{"formula": "Sc8Ru2Pt", "sg": "Imm2", "xc": "DFT (r2SCAN)", "⟨ε2^inter⟩ (800–2500 nm)": 24}
{"formula": "NbGeSb", "sg": "P4/nmm", "xc": "DFT (r2SCAN)", "⟨ε2^inter⟩ (800–2500 nm)": 14}
{"formula": "Ti3Nb2Ir", "sg": "Cmmm", "xc": "DFT (r2SCAN)", "⟨ε2^inter⟩ (800–2500 nm)": 50}
{"formula": "orthorhombic P6Pd5PtSr4", "sg": "#71", "xc": "DFT (r2SCAN)", "⟨ε2^inter⟩ (800–2500 nm)": 19}
{"formula": "ZrNiPdAl", "sg": "P-3m1", "xc": "DFT (r2SCAN)", "⟨ε2^inter⟩ (800–2500 nm)": 27}
{"formula": "orthorhombic Rh6Zn5Zr", "sg": "#65", "xc": "DFT (r2SCAN)", "⟨ε2^inter⟩ (800–2500 nm)": 31}
{"formula": "tetragonal Au8Pt4Y", "sg": "#139", "xc": "DFT (r2SCAN)", "⟨ε2^inter⟩ (800–2500 nm)": 41}
{"formula": "YZrRu", "sg": "P-62m", "xc": "DFT (r2SCAN)", "⟨ε2^inter⟩ (800–2500 nm)": 35}
{"formula": "YRhPd2B", "sg": "P4/mmm", "xc": "DFT (r2SCAN)", "⟨ε2^inter⟩ (800–2500 nm)": 16}
{"formula": "hexagonal NSnZr2", "sg": "#194", "xc": "DFT (r2SCAN)", "⟨ε2^inter⟩ (800–2500 nm)": 32}
{"formula": "rhombohedral CoNi2Pd", "sg": "#160", "xc": "DFT (r2SCAN)", "⟨ε2^inter⟩ (800–2500 nm)": 51}
{"formula": "tetragonal FeMnTiV", "sg": "#99", "xc": "DFT (r2SCAN)", "⟨ε2^inter⟩ (800–2500 nm)": 34}
{"formula": "Mo2Rh5Pt5", "sg": "C2/m", "xc": "DFT (r2SCAN)", "⟨ε2^inter⟩ (800–2500 nm)": 98}
{"formula": "Sc8As4S3", "sg": "C2/m", "xc": "DFT (r2SCAN)", "⟨ε2^inter⟩ (800–2500 nm)": 18}
{"formula": "monoclinic Ba2Ga2Zn", "sg": "#12", "xc": "DFT (r2SCAN)", "⟨ε2^inter⟩ (800–2500 nm)": 27}
{"formula": "orthorhombic Al2Ba2Zn", "sg": "#71", "xc": "DFT (r2SCAN)", "⟨ε2^inter⟩ (800–2500 nm)": 16}
{"formula": "tetragonal Cu4Si6Ti3", "sg": "#139", "xc": "DFT (r2SCAN)", "⟨ε2^inter⟩ (800–2500 nm)": 40}
{"formula": "orthorhombic Cu2PdZr", "sg": "#63", "xc": "DFT (r2SCAN)", "⟨ε2^inter⟩ (800–2500 nm)": 25}
{"formula": "Fe2Ir3Zn", "sg": "P4/mmm", "xc": "DFT (r2SCAN)", "⟨ε2^inter⟩ (800–2500 nm)": 19}
{"formula": "hexagonal Ge2PV6", "sg": "#189", "xc": "DFT (r2SCAN)", "⟨ε2^inter⟩ (800–2500 nm)": 34}
{"formula": "Sr3Mg2Zn", "sg": "P4/mmm", "xc": "DFT (r2SCAN)", "⟨ε2^inter⟩ (800–2500 nm)": 21}
{"formula": "hexagonal B2Ir3Th", "sg": "#191", "xc": "DFT (r2SCAN)", "⟨ε2^inter⟩ (800–2500 nm)": 24}
{"formula": "trigonal Nb2Ru4Zn3", "sg": "#164", "xc": "DFT (r2SCAN)", "⟨ε2^inter⟩ (800–2500 nm)": 31}
{"formula": "orthorhombic Au2Pt5Zr", "sg": "#69", "xc": "DFT (r2SCAN)", "⟨ε2^inter⟩ (800–2500 nm)": 49}
{"formula": "orthorhombic AlCrW2", "sg": "#71", "xc": "DFT (r2SCAN)", "⟨ε2^inter⟩ (800–2500 nm)": 31}
{"formula": "orthorhombic ordered YGe0.5Si0.5", "sg": "#38", "xc": "DFT (r2SCAN)", "⟨ε2^inter⟩ (800–2500 nm)": 17}
{"formula": "hexagonal AsErPt", "sg": "#194", "xc": "DFT (r2SCAN)", "⟨ε2^inter⟩ (800–2500 nm)": 23}
{"formula": "rhombohedral Ag7In2Sr3", "sg": "#166", "xc": "DFT (r2SCAN)", "⟨ε2^inter⟩ (800–2500 nm)": 51}
{"formula": "rhombohedral CuPtRh2", "sg": "#160", "xc": "DFT (r2SCAN)", "⟨ε2^inter⟩ (800–2500 nm)": 85}
{"formula": "orthorhombic Hf2NTi", "sg": "#71", "xc": "DFT (r2SCAN)", "⟨ε2^inter⟩ (800–2500 nm)": 24}
{"formula": "Y2Rh3Si", "sg": "R-3m", "xc": "DFT (r2SCAN)", "⟨ε2^inter⟩ (800–2500 nm)": 35}
{"formula": "SrAu2", "sg": "I41/amd", "xc": "DFT (r2SCAN)", "⟨ε2^inter⟩ (800–2500 nm)": 20}